{"formula": "Li2Cu2HfTe4", "sg": "C2/m", "xc": "r2SCAN+rVV10", "EF-referenced center of mass of the occupied Te 5p partial DOS [eV]": -3.36}